Calculated properties

With r2SCAN+rVV10, we obtain for a (101)-oriented triclinic Ag3CuSi2Te6 surface in #1 (remark: may be polar) a specific surface energy of 0.41 J m-2.